First-principles data

formula	symmetry	case	method	result
Mg3Y3Pd2Au(10-10)	P-62m, no. 189	12.9 Å film	r2SCAN+SOC	γ_surf 1.23 J m-2
RhPt9Al2	P4/mmm, no. 123	-	r2SCAN	ωp 4.01 eV; rms band velocity at the Fermi level 3.19 ×10⁵ m/s; electrical resistivity times electron MFP 11.1 ×10⁻¹⁶ Ω m²; lowest free-carrier plasma energy 3.28 eV; plasma frequency along the direction where it is highest 4.32 eV; ρλ product along the best axis 9.85 ×10⁻¹⁶ Ω m²
YAu2Zn3(0001)	P6/mmm, no. 191	-	r2SCAN	work function Φ 3.62 eV
SrCa4Te5	I4/mmm	electrons	HSE06 + spin-orbit coupling	absolute Seebeck coefficient S(T = 900 K) at doping level N = 1e+18 cm⁻³ -616 μV K⁻¹; absolute Seebeck coefficient S(T = 900 K) at doping level N = 1e+19 cm⁻³ -418 μV K⁻¹; absolute Seebeck coefficient S(T = 900 K) at doping level N = 1e+20 cm⁻³ -226 μV K⁻¹; absolute Seebeck coefficient S(T = 900 K) at doping level N = 1e+21 cm⁻³ -76 μV K⁻¹
Hg4OF6	P6_3mc, no. 186	-	r2SCAN	phonon free energy at 50 K 34 meV per atom; phonon free energy at 100 K 29 meV per atom; phonon free energy at 200 K 7 meV per atom; phonon free energy at 298 K -24 meV per atom; phonon free energy at 600 K -163 meV per atom; phonon free energy at 1000 K -406 meV per atom
NiTeO4	Imma	-	r2SCAN+U	44 component of the elastic stiffness tensor in Voigt notation 71.8 GPa; 55 component of the elastic stiffness tensor in Voigt notation 55.7 GPa; 66 component of the elastic stiffness tensor in Voigt notation 34.1 GPa
TmPd2Si2	I4/mmm, no. 139	-	r2SCAN	DOS at EF 0.42 per eV per atom
nickel(III) fluoride (NiF3)	Pm-3m, no. 221	-	MS1	net magnetic moment μ 0.25 μ_B/atom